First-principles data

La5Ge2Si [I4/mcm]; DFT (r2SCAN); magnetisation: 0.037 T; spin polarisation at Fermi level: 32 %
Co₉MnV₂ [P4/mmm]; DFT (r2SCAN); magnetisation: 1.15 T; spin polarisation at Fermi level: -75 %
Pd₈Fe₂Zr [C2/m]; DFT (r2SCAN); magnetisation: 0.53 T; spin polarisation at Fermi level: -21 %
CrAlCe₃S₇ [P6₃]; DFT (r2SCAN); magnetisation: 0.30 T; spin polarisation at Fermi level: 100 %